Calculated properties

1. WRu3 (P-6m2, No. 187): Eliashberg theory (on r2SCAN's linear response, with PBEsol's spin-orbit correction) clean-limit coherence length 42 nm, product λ⟨ω²⟩ of EPC constant and mean square phonon frequency in r2SCAN, with any SOC correction 332 meV², r2SCAN logarithmically averaged phonon energy ħω_log, with the spin-orbit coupling correction if any 18.1 meV